Computed values

Compound	Symmetry	Method	Remark	Result
monoclinic Tl2Cu2ZrTe4	C2/m, monoclinic	r2SCANh	-	unit cell volume (Z = 2) 507.1 Å³
trigonal Co2Pt	P-3m1, trigonal	PBEsol	-	unit cell volume (Z = 1) 36.86 Å³
tetragonal HfZr2Ni3	P4/mmm, tetragonal	HSEsol	-	unit cell volume (6 atoms) 94.20 Å³
monoclinic LuMnSn2	P21/m, monoclinic	r2SCAN	-	unit cell volume 186.2 Å³; number of atoms in the cell 8
monoclinic Cu12Zn6Ge5TeSe24	C2, monoclinic	HSE06	-	unit cell volume 2160 Å³; number of formula units Z 2; volume per atom 22.50 Å³
monoclinic KBaB5O9	P21/c, monoclinic	optB88-vdW	-	unit cell volume (Z = 4) 788.5 Å³
tetragonal Sc2Co	I4/mcm, tetragonal	vdW-DF3-opt2	-	unit cell volume (Z = 4) 216.5 Å³
tetragonal Zr2N2O	I4/mmm, tetragonal	PBEsol	doubtful: it relaxed to a cell whose proportions differ from the given one's by over 8%	unit cell volume 175.6 Å³; number of formula units Z 2; volume per atom 17.56 Å³
Fe2OI2	I4/mmm	r2SCAN	-	unit cell volume 243.2 Å³; number of formula units Z 2; volume per atom 24.32 Å³
cubic BeThO3	Pm-3m, cubic	r2SCAN	-	unit cell volume (Z = 1) 48.30 Å³
Nb2CoSi2	C2/m	r2SCAN+rVV10	-	unit cell volume 280.3 Å³; number of formula units Z 4
orthorhombic Sr4Zn3Si	Pmm2, orthorhombic	optPBE-vdW	-	unit cell volume (8 atoms) 246.7 Å³
SmCr4Fe2Ga6	Immm	PBE	-	unit cell volume (26 atoms) 385.8 Å³; volume per atom 14.84 Å³
hexagonal Ni2AsTe2	P63/mmc, hexagonal	rev-vdW-DF2	-	unit cell volume 194.9 Å³; number of formula units Z 2
NbMoRuCo	F-43m	PBEsol	-	unit cell volume 224.6 Å³; number of atoms in the cell 16; volume per atom 14.04 Å³
Sc3HfTaSnB8Sb	P3m1	r2SCAN	-	unit cell volume 187.2 Å³; number of atoms in the cell 15
rhombohedral ordered In0.5Ga0.5As	R3m, rhombohedral	PBE	-	unit cell volume (hexagonal axes, 24 atoms) 639.8 Å³
orthorhombic W2AlGe3	Amm2, orthorhombic	r2SCAN+SOC	-	unit cell volume (12 atoms) 180.1 Å³; volume per atom 15.00 Å³
monoclinic Y6Sn2TeSe3	C2/m, monoclinic	r2SCAN+rVV10	-	unit cell volume (24 atoms) 642.0 Å³
trigonal HfTi3Ge2C6	P3m1, trigonal	r2SCAN	-	unit cell volume 158.7 Å³; number of formula units Z 1
orthorhombic HgCd3S2Se2	Pmm2, orthorhombic	PBEsol+D3(BJ)	-	unit cell volume 208.4 Å³; number of formula units Z 1
monoclinic La6IrPt5	C2/m, monoclinic	r2SCAN	-	unit cell volume 643.0 Å³; number of formula units Z 2; volume per atom 26.79 Å³
Ti2Pd3Cu3	R32	r2SCAN	-	unit cell volume (hexagonal axes, Z = 3) 334.8 Å³; volume per atom 13.95 Å³
monoclinic Rb3Ce2ZrS6	C2/m, monoclinic	r2SCAN+rVV10	-	unit cell volume (24 atoms) 662.6 Å³
cubic Bi2O3	I-43d, cubic	r2SCAN	-	unit cell volume (Z = 8) 876.4 Å³; volume per atom 21.91 Å³
trigonal ScNi2P2	P-3m1, trigonal	PET-OMat-S (machine-learned potential)	-	unit cell volume 72.38 Å³; number of formula units Z 1
orthorhombic SnGaCl5	Immm, orthorhombic	r2SCAN	-	unit cell volume (Z = 2) 391.7 Å³
orthorhombic InVO4	Pnc2, orthorhombic	r2SCAN	-	unit cell volume 136.7 Å³; number of formula units Z 2
orthorhombic Fr2ZnCdSb2	Amm2, orthorhombic	HSE06	-	unit cell volume 484.5 Å³; number of formula units Z 2
rhombohedral PtNi2Ge4	R-3m, rhombohedral	HISS	-	unit cell volume (hexagonal axes) 312.8 Å³; number of formula units Z 3
CsCl-type FeAl	-	vdW-DF-cx	-	unit cell volume 23.20 Å³; number of formula units Z 1
Heusler LiNi2Ge	Fm-3m, cubic	r2SCAN	-	unit cell volume 177.1 Å³; number of atoms in the cell 16